Simulation summary

Q: What does r²SCAN+U shifted to the HSE06 gap give for Ni3Sb4O6F6 (space group I-43m)?
A: The photon energy at which the direct absorption coefficient reaches 10 μm⁻¹ is 5.09 eV, the optical absorption coefficient for vertical transitions at a wavelength of 589 nm is 0.00 per μm and the ideal solar conversion efficiency of a 0.5 micron thick PV cell without phonon-assisted absorption is 0.0 %.

Q: What does DFT (r2SCAN) give for Ca2YBiO6 (space group R3)?
A: The average on-site force constant of Ca is 131 N/m, the average on-site force constant of Y is 240 N/m, the average on-site force constant of Bi is 467 N/m and the average on-site force constant of O is 158 N/m.

Q: What does DFT (r2SCAN) give for Au6AlGe (space group I4/mmm)?
A: The Au 5d projected DOS at the Fermi level (states/eV per Au atom) is 0.083, the Al 3p projected DOS at the Fermi level (states/eV per Al atom) is 0.30, the Ge 4s projected DOS at the Fermi level (states/eV per Ge atom) is 0.027 and the Ge 4p projected DOS at the Fermi level (states/eV per Ge atom) is 0.40.

Task: estimate the hybrid DFT (HSE06) result for La2CrAlO6 (space group P4/mmm) (remark: not the ground state).
Answer: mean atomic volume 11 Å^3/atom

Q: What does DSH give for LaBrClI (space group Pm) (+2.25% shear strain between [100] and [010])?
A: The computed minimum direct energy gap is 4.761 eV.

Q: What does DFT-PBEsol give for V4GaGe (space group P4/mmm)?
A: The lowest optical phonon frequency at Γ (imaginary shown as negative) is 135.9 cm^-1, the basal-plane resistivity due to electron-phonon scattering at 300 K is 25.86 μΩ cm, the c-axis resistivity due to electron-phonon scattering at 300 K is 71.59 μΩ cm, the dimensionless electron–phonon coupling λ_el-ph is 0.283 and the electron mean free path at 300 K is 4.768 nm.

Task: estimate the r²SCAN, from the optical spectrum result for PrCu2Sn2 (space group P4/nmm).
Answer: plasma frequency ω_p of the free electrons 4.59 eV

Q: What does r²SCAN+rVV10 give for C14H12CdO7 (space group Ima2)?
A: The main component V_zz of the EFG tensor at Cd is 3.26 ×10²¹ V/m² and the EFG asymmetry parameter η at the Cd site is 0.45.